rutile MgF2; RPBE; conventional cell volume (6 atoms) 71.58 Å³; volume per atom 11.93 Å³
Na2GeMoN4 (I-4, tetragonal); r²SCAN+rVV10; cell volume (Z = 2) 223.7 Å³; volume per atom 13.98 Å³
YPdSb2 (P4/nmm, tetragonal); PBEsol+D3(BJ); conventional cell volume (8 atoms) 172.1 Å³
SnGeSi6 (Amm2); DFT-r2SCAN; unit-cell volume 352.8 Å³; number of atoms in the cell 16; volume per atom 22.05 Å³
BaMgBiF (P4/nmm, tetragonal); DFT-r2SCAN; unit cell volume (Z = 2) 215.5 Å³
Ta2O5 (Pbam, orthorhombic); DFT (LDA); cell volume V 233.3 Å³; number of atoms in the cell 14
La8Au2Ag (C2/m, monoclinic); DFT-PBEsol; unit cell volume (22 atoms) 650.3 Å³; volume per atom 29.56 Å³
Li12BaGe4 (Im-3); DFT-r2SCAN; volume of the conventional unit cell 884.3 Å³; number of formula units Z 2
Co5Al3 (Cmmm, orthorhombic); SevenNet-l3i5 (machine-learned potential); cell volume V (Z = 2) 183.9 Å³
Ti2PdCoZn2In2 (P-4m2, tetragonal); DFT-r2SCAN; volume of the conventional unit cell (Z = 1) 124.3 Å³
TaSn3S2Se6 (P3m1, trigonal); r²SCAN+rVV10; volume of the conventional unit cell 294.8 Å³; number of formula units Z 1
Sc4TeS2 (Cmcm); DFT-r2SCAN; cell volume V (Z = 4) 570.6 Å³